At the r2SCAN level, tetragonal Ta3IrRu3Al [I4mm] (remark: doubtful: the cell and its end members may not have kept one structure) shows an E_mix (ref. Ta3Ru4Al and Ta3Ir4Al, both P4/mmm) of 30.67 meV atom⁻¹.